Within GFN1-xTB (tight binding), GeSi3 [P-4m2] is found to have a unit cell volume (8 atoms) of 180.2 Å³ and a volume per atom of 22.53 Å³.
InAl2P3 [P3m1] was studied in PET-OMAD-S+D3(BJ) (machine-learned potential), where its unit cell volume equals 128.7 Å³ and its number of atoms in the cell equals 6.
Within vdW-DF-cx, RuIr3 [Pm-3m] is found to have a unit cell volume (4 atoms) of 55.93 Å³.
Within r2SCAN+rVV10, Sn2SSe [Pmn2_1] is found to have a unit cell volume of 207.5 Å³ and a number of atoms in the cell of 8.
Within r2SCANh, Pb8HfZr4Ti3O24 [I4mm] is found to have a unit cell volume of 1101 Å³, a number of formula units Z of 2 and a volume per atom of 13.76 Å³.
Within PET-OMat-S (machine-learned potential), WCrO6 [P4/mmm] is found to have a unit cell volume (8 atoms) of 110.3 Å³.
Ba4SrNb3O12 [Im-3m] was studied in DFT (r2SCAN), where its unit cell volume (40 atoms) equals 599.6 Å³.
Ca3Tl2Pb [Cmmm] was studied in DFT (r2SCAN), where its unit cell volume equals 349.7 Å³ and its number of atoms in the cell equals 12.
Cs2TiO3 [Cmce] was studied in DFT (r2SCAN), where its unit cell volume (48 atoms) equals 1089 Å³.
MgZnTi2O6 [R3] was studied in DFT (r2SCAN), where its unit cell volume (hexagonal axes) equals 308.1 Å³ and its number of formula units Z equals 3.
Within r2SCAN+rVV10, Y2CoSe2F4 [P3m1] is found to have a unit cell volume (Z = 8) of 1131 Å³.
HfMnPtRh [F-43m] was studied in hybrid DFT (HSE06), where its unit cell volume (Z = 4) equals 262.1 Å³ and its volume per atom equals 16.38 Å³.
Ba6NiZn [P-31c] was studied in DFT (r2SCAN), where its unit cell volume (16 atoms) equals 837.1 Å³.
In4NP2As [Pmm2] was studied in mBEEF, where its unit cell volume (Z = 1) equals 188.1 Å³.
Within DFT (r2SCAN), Mg14Ag13 [Pm-3m] is found to have a unit cell volume (Z = 2) of 980.6 Å³.
Mg3La [Fm-3m] was studied in MACE-MPA-0 (machine-learned potential), where its unit cell volume equals 415.4 Å³ and its number of atoms in the cell equals 16.
C16H16N2S4 [P-1] was studied in r2SCAN+D3(BJ)-ATM, where its unit cell volume equals 406.3 Å³, its number of atoms in the cell equals 38 and its volume per atom equals 10.69 Å³.
Ir2Ni2GeSi [P4mm] was studied in hybrid DFT (HSE06), where its unit cell volume equals 75.37 Å³ and its number of atoms in the cell equals 6.
Within BEEF-vdW, La4Ga2Al [R-3m] is found to have a unit cell volume (hexagonal axes, Z = 3) of 626.4 Å³ and a volume per atom of 29.83 Å³.
Within DFT-PBEsol, Li5Mg2In2Al [R-3m] is found to have a unit cell volume (hexagonal axes, 30 atoms) of 534.0 Å³.
Within DFT (r2SCAN), WC-type NbN is found to have a unit cell volume of 21.72 Å³ and a number of atoms in the cell of 2.
L12 NbIr3 was studied in SCAN, where its unit cell volume equals 57.70 Å³, its number of formula units Z equals 1 and its volume per atom equals 14.43 Å³.
Within r2SCAN+rVV10, ZnAlSbTe [Pmn2_1] is found to have a unit cell volume (8 atoms) of 229.4 Å³.
MnAu6Zn [I4mm] was studied in DFT (r2SCAN), where its unit cell volume (16 atoms) equals 269.1 Å³ and its volume per atom equals 16.82 Å³.